r²SCAN gives ZnBi₁₂O₂₀ (I23) a density of states at the Fermi level with spin-orbit coupling of 0.52 per eV per atom. DD-RSH-CAM predicts that InB₃N₄ (P-4m2) has a calculated minimum direct energy gap of 3.312 eV. r²SCAN gives GaPt₄Ti₅ (P4/mmm) a compression modulus of 184 GPa. r²SCAN predicts that Na₂LuMoO₈P (Ibca) has a Lu quadrupolar coupling constant CQ (absolute value) of 563 MHz, a highest Lu NQR frequency of 108 MHz, a main component Vzz of the EFG tensor at Mo of -4.29 ×10²¹ V/m², an asymmetry parameter of the electric field gradient at Mo of 0.95, a Mo quadrupolar coupling constant CQ (absolute value) of 2.28 MHz and a highest Mo NQR frequency of 0.609 MHz.